DFT results

[HSE06 with spin–orbit coupling] BaTa2O6 in Pbam, electrons: highest power factor normalised by the relaxation time at room temperature with a Seebeck coefficient of magnitude no less than 100 microvolts per K = 7.8 ×10¹⁰ W/(m K² s)
[r2SCAN+rVV10] Na3Tl3AgCl8 in C2/m: magnitude of the Ag spin magnetic moment with spin-orbit coupling = 0.39 μ_B
[r2SCAN+rVV10] luzonite-type In3GaAs4 in P-43m: shortest Ga–As distance = 2.48 angstrom, shortest In–As distance = 2.62 angstrom
[r2SCAN+U+rVV10] Br6CoSn2 in #15: atomic volume = 32.8 Å^3/atom
[r2SCAN] amorphous Co54Zr20Fe19B7 (remark: a learned potential made the glass): specific heat capacity in the harmonic approximation at 100 K = 0.226 kJ/(kg K), specific heat capacity in the harmonic approximation at 150 K = 0.298 kJ/(kg K), specific heat capacity in the harmonic approximation at 200 K = 0.336 kJ/(kg K), specific heat capacity in the harmonic approximation at 250 K = 0.357 kJ/(kg K), specific heat capacity in the harmonic approximation at room temperature = 0.370 kJ/(kg K), specific heat capacity in the harmonic approximation at 400 K = 0.385 kJ/(kg K)
[r2SCAN] AuLa2Zn3 in #69: resistivity–mean free path product along the worst axis = 17.5 ×10⁻¹⁶ Ω m²
[r2SCAN] AlAu4Sc5 in #123: Vzz at the Al nucleus = -0.36 ×10²¹ V/m², quadrupole asymmetry parameter for aluminum = 0.00, Al quadrupolar coupling magnitude = 1.26 MHz, highest zero-field quadrupole resonance frequency of the Al nuclei = 0.379 MHz
[r2SCAN] PtRhSn2 in #164: spectral width of the indefinite-permittivity range = 0.00 eV, average imaginary part of the interband relative permittivity (800–2500 nm) = 14
[r2SCAN+U] Mg2Cr3O8 in P63mc: m(Cr) = 1.78 μ_B
[r2SCAN] ferroelectric LiO3Ta: formation enthalpy = -2.94 eV/atom; vs measured: formation enthalpy = -1419.2 kJ/mol (hexagonal, 298 K)
[r2SCAN with spin–orbit coupling] Ag2GeS3 in Cmc21 (remark: The undoped crystal's own electrons and holes change the coefficient by 10 μV/K or more up to 10¹⁸ per cm³ at 900 K, and the second set's often at heavier doping and lower temperature too. Those values hang on the gap, and on giving electrons and holes the same relaxation time. r2SCAN usually makes a gap too narrow. HSE06 gives these bands a gap of 1.62 eV): intrinsic carrier concentration at 600 K = 4.5e+15 per cm³, intrinsic carrier concentration at 900 K = 1.9e+17 per cm³
[r2SCAN+rVV10] CeKSe2 in #166: E_hull = 0.0 meV atom⁻¹, cohesive energy (E_coh) = 4.70 eV/atom, ρ_calc = 4.50 g/cm³
[r2SCAN+U] CaCrO7P2 in #2: computed band-gap energy = 2.64 eV
[r2SCAN+rVV10] Dy3Na3Se8Sn in #166: shortest Sn–Se distance = 2.74 angstrom, shortest Dy–Se distance = 2.84 angstrom, shortest Na–Se distance = 2.97 angstrom
[r2SCAN] InNi5Te in #123: ab-plane electron-phonon resistivity at room temperature = 24.18 μΩ-cm, ρc (phonon-limited, 300 K) = 17.05 μΩ-cm, λ = 0.221, electron mean free path at room temperature = 7.403 nm
[r2SCAN] CaO2Sc(01-12) in #166: surface energy per unit area = 0.75 J m⁻²
[PET-OMAD-S (machine-learned potential)] W2ZrTiN4 in P3m1: frequency of the lowest Γ-point optical mode (negative values denote imaginary frequencies) = 83.01 cm^-1
[PBEsol] Mg3Y2Zr in #123 (remark: without LO-TO splitting): highest phonon wavenumber at q = 0 (without LO–TO splitting) = 246 cm^-1
[r2SCAN] Zr4CS in C2/m: Zr 4d PDOS per atom integrated over occupied states = 3.0, mean energy of the filled zirconium 4d states measured from the Fermi level = -2.07 eV, C 2p PDOS per atom integrated over occupied states = 3.3, mean energy of the filled carbon 2p states measured from the Fermi level = -3.33 eV, S 3p PDOS per atom integrated over occupied states = 4.4, mean energy of the filled sulfur 3p states measured from the Fermi level = -5.82 eV
[r2SCAN] K2Mo2O7 in P-1: ρ_calc = 3.61 g/cm³, energy relative to the most stable decomposition products = -20 meV atom⁻¹, cohesive energy (E_coh) = 5.24 eV/atom
[r2SCAN+rVV10] C10H6N2O2 in #2: average Bader volume per C atom = 9.6 Å^3, average Bader volume per H atom = 6.0 Å^3, average Bader volume per O atom = 14.7 Å^3, average Bader volume per N atom = 22.5 Å^3
[r2SCAN] In6IrRh in #65: atomic volume = 22.3 Å^3/atom
[r2SCAN] I6O18TiTl2 in #148, T = 300 K: 50% quantile of the κL-weighted phonon frequency distribution for a 100 nm grain size = 32 cm^-1, 90% quantile of the κL-weighted phonon frequency distribution for a 100 nm grain size = 312 cm^-1
[r2SCAN] Nb5Ti in #12: nearest-neighbour spacing d(Nb–Nb) = 2.77 angstrom, shortest Ti–Nb distance = 2.88 angstrom
[PBEsol] Sc6Al2CN in Fm-3m, -2.4% uniaxial strain along [111]: atomic volume = 17.0 Å^3/atom
[r2SCAN] TiZn8Zr3(0001) in #160, 3 Zn termination above Zr, Zn and Ti: WF = 4.62 eV
[r2SCAN] Au3Ca6Ge5 in #8: shear modulus = 35.1 GPa, Young's modulus of elasticity = 88.1 GPa, transverse contraction ratio = 0.25, ρ_calc = 6.05 g/cm³, K = 59.3 GPa, elastic anisotropy (universal index) = 0.11
[r2SCAN] Cu2Ga2S3Se in #5: elastic stiffness constant C46 = -0.9 GPa
[r2SCAN] Al3GeLa2Zn4 in #115: 5d-projected local density of states at the Fermi level per eV per lanthanum atom = 0.49, 4f-projected local density of states at the Fermi level per eV per lanthanum atom = 0.093, 3d-projected local density of states at the Fermi level per eV per zinc atom = 0.011, 3p-projected local density of states at the Fermi level per eV per aluminum atom = 0.29, 4s-projected local density of states at the Fermi level per eV per germanium atom = 0.088, 4p-projected local density of states at the Fermi level per eV per germanium atom = 0.22
[r2SCAN] HfO8Ti3 in #2, inner-shell 4f electrons of Hf atoms, reference: hafnium, in space group 194: VBM-referenced binding energy (BE) = 13.80 eV, core-level shift (CLS) = -0.40 eV, initial-state term of the binding energy shift ΔEB = -2.12 eV, final-state contribution to the core-level shift = 1.72 eV
[PET-OMat-S (machine-learned potential)] Co3Rh5 in #123: frequency of the lowest Γ-point optical mode (negative values denote imaginary frequencies) = 79.77 cm^-1
[r2SCAN] Ga3SiY2 in #25: root-mean-square Fermi velocity = 0.65 ×10⁶ m/s, logarithmic average phonon frequency ω_log = 11 meV, α²F(ω)/ω-weighted RMS phonon energy = 16 meV, electron-phonon coupling constant λ times mean square phonon energy = 130 meV², phonon energy at 50% of the integrated e-ph coupling strength λ = 10 meV, high-energy cut-off of the phonon spectrum = 47 meV